Simulation summary

We ran r²SCAN+rVV10 on ScUTe3 (Cmcm, #63) and found that its Sc-site V_zz is -1.28 ×10²¹ V/m², its Sc-site field-gradient asymmetry parameter is 0.09, its Sc quadrupolar coupling constant C_Q (absolute value) is 6.84 MHz and its highest zero-field quadrupole resonance frequency of the Sc nuclei is 1.46 MHz.
We ran r²SCAN+rVV10 on AgHgPaBr6 (P-31c, #163) and found that its Ag-site V_zz is 1.00 ×10²¹ V/m², its Ag-site field-gradient asymmetry parameter is 0.00, its Pa-site V_zz is -8.64 ×10²¹ V/m², its Pa-site field-gradient asymmetry parameter is 0.00, its Br-site V_zz is -10.7 ×10²¹ V/m² and its Br-site field-gradient asymmetry parameter is 0.28.
We ran DFT (r2SCAN) on YCo4Al (F-43m, #216) and found that its Y-site V_zz is 0.00 ×10²¹ V/m², its Co-site V_zz is -2.76 ×10²¹ V/m², its Co-site field-gradient asymmetry parameter is 0.00, its Co quadrupolar coupling constant C_Q (absolute value) is 28.1 MHz, its highest zero-field quadrupole resonance frequency of the Co nuclei is 6.02 MHz and its Al-site V_zz is 0.00 ×10²¹ V/m².
We ran r²SCAN+rVV10 on C3H16As2N2O8 (C2/c, #15) and found that its As-site V_zz is -9.40 ×10²¹ V/m², its As-site field-gradient asymmetry parameter is 0.82, its As quadrupolar coupling constant C_Q (absolute value) is 70.7 MHz, its highest zero-field quadrupole resonance frequency of the As nuclei is 39.1 MHz, its N-site V_zz is 2.60 ×10²¹ V/m² and its N-site field-gradient asymmetry parameter is 0.42.
When PrRh2B2C (I4/mmm, #139) is calculated with DFT (r2SCAN), the C-site V_zz is -2.76 ×10²¹ V/m² and the C-site field-gradient asymmetry parameter is 0.00.
When Cs3RbMg2Br8 (P-3m1, #164) is calculated with r²SCAN+rVV10, the Rb-site V_zz is -3.44 ×10²¹ V/m², the Rb-site field-gradient asymmetry parameter is 0.00, the Rb quadrupolar coupling constant C_Q (absolute value) is 11.1 MHz, the highest zero-field quadrupole resonance frequency of the Rb nuclei is 5.56 MHz, the Mg-site V_zz is -1.08 ×10²¹ V/m² and the Mg-site field-gradient asymmetry parameter is 0.00.
When CaRhIrAs2 (I-4m2, #119) is calculated with DFT (r2SCAN), the Ca-site V_zz is -0.60 ×10²¹ V/m², the Ca-site field-gradient asymmetry parameter is 0.00, the Ca quadrupolar coupling constant C_Q (absolute value) is 0.590 MHz, the highest zero-field quadrupole resonance frequency of the Ca nuclei is 0.126 MHz and the Rh-site field-gradient asymmetry parameter is 0.00.
When Ca4YTe5 (I4/mmm, #139) is calculated with r²SCAN+rVV10, the Y-site V_zz is -2.27 ×10²¹ V/m² and the Y-site field-gradient asymmetry parameter is 0.00.
We ran r²SCAN+rVV10 on C13H6F5N (P-1, #2) and found that its N-site V_zz is -9.83 ×10²¹ V/m², its N-site field-gradient asymmetry parameter is 0.32, its N quadrupolar coupling constant C_Q (absolute value) is 4.86 MHz and its highest zero-field quadrupole resonance frequency of the N nuclei is 4.04 MHz.
We ran DFT (r2SCAN) on Ba2MgSn3 (Cm, #8) and found that its Mg-site V_zz is 2.29 ×10²¹ V/m², its Mg-site field-gradient asymmetry parameter is 0.09, its Mg quadrupolar coupling constant C_Q (absolute value) is 11.0 MHz and its highest zero-field quadrupole resonance frequency of the Mg nuclei is 3.30 MHz.
When TaRhIr2 (P4/mmm, #123) is calculated with DFT (r2SCAN), the Ta-site V_zz is -3.13 ×10²¹ V/m², the Ta-site field-gradient asymmetry parameter is 0.00, the Ta quadrupolar coupling constant C_Q (absolute value) is 240 MHz, the highest zero-field quadrupole resonance frequency of the Ta nuclei is 51.5 MHz, the Rh-site V_zz is -1.30 ×10²¹ V/m² and the Rh-site field-gradient asymmetry parameter is 0.00.
When Ag2Au5Zn5 (C2/m, #12) is calculated with DFT (r2SCAN), the Ag-site V_zz is 4.73 ×10²¹ V/m² and the Ag-site field-gradient asymmetry parameter is 0.24.
We ran r²SCAN+rVV10 on C17H14ClIO2S (P-1, #2) and found that its S-site V_zz is -19.3 ×10²¹ V/m², its S-site field-gradient asymmetry parameter is 0.27, its S quadrupolar coupling constant C_Q (absolute value) is 32.4 MHz, its highest zero-field quadrupole resonance frequency of the S nuclei is 16.4 MHz, its I-site V_zz is 108 ×10²¹ V/m² and its I-site field-gradient asymmetry parameter is 0.05.
We ran r²SCAN+U+rVV10 on CsPb2MnBr8 (P-1, #2) and found that its Cs-site V_zz is -2.90 ×10²¹ V/m², its Cs-site field-gradient asymmetry parameter is 0.68, its Cs quadrupolar coupling constant C_Q (absolute value) is 0.241 MHz, its highest zero-field quadrupole resonance frequency of the Cs nuclei is 0.049 MHz, its Pb-site V_zz is 11.9 ×10²¹ V/m² and its Pb-site field-gradient asymmetry parameter is 0.87.
We ran DFT (r2SCAN) on ThPuP2 (R-3m, #166) and found that its Th-site V_zz is 0.56 ×10²¹ V/m², its Th-site field-gradient asymmetry parameter is 0.00, its Th quadrupolar coupling constant C_Q (absolute value) is 41.8 MHz, its highest zero-field quadrupole resonance frequency of the Th nuclei is 12.5 MHz, its P-site V_zz is -0.11 ×10²¹ V/m² and its P-site field-gradient asymmetry parameter is 0.00.
We ran DFT (r2SCAN) on Ce4NS3Cl3 (Cmc21, #36) and found that its N-site V_zz is 1.15 ×10²¹ V/m², its N-site field-gradient asymmetry parameter is 0.15, its N quadrupolar coupling constant C_Q (absolute value) is 0.569 MHz and its highest zero-field quadrupole resonance frequency of the N nuclei is 0.449 MHz.
When Rb2PbSbH (P21/m, #11) is calculated with r²SCAN+rVV10, the H-site V_zz is -0.042 ×10²¹ V/m², the H-site field-gradient asymmetry parameter is 0.95, the H quadrupolar coupling constant C_Q (absolute value) is 0.0029 MHz and the highest zero-field quadrupole resonance frequency of the H nuclei is 0.0029 MHz.
We ran r²SCAN+rVV10 on Nb3SeI6Br (P3m1) and found that its Br-site V_zz is -14.0 ×10²¹ V/m², its Br-site field-gradient asymmetry parameter is 0.00, its Br quadrupolar coupling constant C_Q (absolute value) is 104 MHz and its highest zero-field quadrupole resonance frequency of the Br nuclei is 52.2 MHz.
We ran DFT (r2SCAN) on Y3Ir2PtIn2Sn (Amm2, #38) and found that its In-site V_zz is 3.54 ×10²¹ V/m², its In-site field-gradient asymmetry parameter is 0.29, its In quadrupolar coupling constant C_Q (absolute value) is 66.1 MHz, its highest zero-field quadrupole resonance frequency of the In nuclei is 10.9 MHz, its Sn-site V_zz is -7.83 ×10²¹ V/m² and its Sn-site field-gradient asymmetry parameter is 0.72.
When K2TlLaO4 (P2/m, #10) is calculated with DFT (r2SCAN), the Tl-site V_zz is 9.03 ×10²¹ V/m², the Tl-site field-gradient asymmetry parameter is 0.58, the La-site V_zz is 16.0 ×10²¹ V/m², the La-site field-gradient asymmetry parameter is 0.16, the La quadrupolar coupling constant C_Q (absolute value) is 79.6 MHz and the highest zero-field quadrupole resonance frequency of the La nuclei is 17.0 MHz.
When Nd2CuO4 (neodymium cuprate) (Cmce, #64) is calculated with r²SCAN+U, the Cu-site V_zz is -13.1 ×10²¹ V/m², the Cu-site field-gradient asymmetry parameter is 0.15, the Cu quadrupolar coupling constant C_Q (absolute value) is 69.6 MHz and the highest zero-field quadrupole resonance frequency of the Cu nuclei is 34.9 MHz.
When Sr3CeTh2As6 (C2/m) is calculated with r²SCAN+rVV10, the Th-site V_zz is 7.44 ×10²¹ V/m², the Th-site field-gradient asymmetry parameter is 0.00, the Th quadrupolar coupling constant C_Q (absolute value) is 559 MHz and the highest zero-field quadrupole resonance frequency of the Th nuclei is 168 MHz.
When Cs2Au2SnS4 (Fddd, #70) is calculated with r²SCAN+rVV10, the Cs-site V_zz is -3.15 ×10²¹ V/m², the Cs-site field-gradient asymmetry parameter is 0.41, the Cs quadrupolar coupling constant C_Q (absolute value) is 0.261 MHz, the highest zero-field quadrupole resonance frequency of the Cs nuclei is 0.055 MHz, the Sn-site V_zz is 6.11 ×10²¹ V/m² and the Sn-site field-gradient asymmetry parameter is 0.37.
We ran DFT (r2SCAN) on Ba2DyNbO6 (Fm-3m) and found that its Ba-site V_zz is 0.00 ×10²¹ V/m², its Dy-site V_zz is 0.00 ×10²¹ V/m², its Nb-site V_zz is 0.00 ×10²¹ V/m², its O-site V_zz is -1.27 ×10²¹ V/m², its O-site field-gradient asymmetry parameter is 0.00 and its O quadrupolar coupling constant C_Q (absolute value) is 0.786 MHz.